Calculated properties

Ti₅Sn₂P₂ (Cmce) by r²SCAN => first-neighbor distance r(Ti–P) 2.46 Å, first-neighbor distance r(Ti–Sn) 2.80 Å